Computed values

SnCGeSi5 (space group No. 25) was studied in DFT-PBEsol, where its unit cell volume (8 atoms) equals 151.2 Å³. Within DFT-r2SCAN, Zr4MgSiC2 (space group No. 187) is found to have a cell volume V of 141.5 Å³ and a number of atoms in the cell of 8. Within PET-OMat-S (machine-learned potential), Nb3AlC (space group No. 221) is found to have a unit cell volume (5 atoms) of 79.96 Å³ and a volume per atom of 15.99 Å³. YbNi4Si (space group Cmmm) was studied in DFT-PBE, where its unit-cell volume equals 163.3 Å³, its number of formula units Z equals 2 and its volume per atom equals 13.61 Å³. GaAlAsSb (space group No. 160) was studied in DFT (LDA), where its cell volume V (hexagonal axes) equals 301.8 Å³ and its number of formula units Z equals 3. Within DFT-r2SCAN, NaLuSe2 (space group No. 166) is found to have a volume of the conventional unit cell (hexagonal axes, Z = 3) of 294.4 Å³. Within r2SCAN+rVV10, Tl3GaCr2Te6 (space group No. 12) is found to have a unit cell volume of 679.7 Å³, a number of formula units Z of 2 and a volume per atom of 28.32 Å³. Ba3ScRhBi4 (space group No. 11) was studied in DFT-r2SCAN, where its unit cell volume equals 643.9 Å³ and its number of formula units Z equals 2.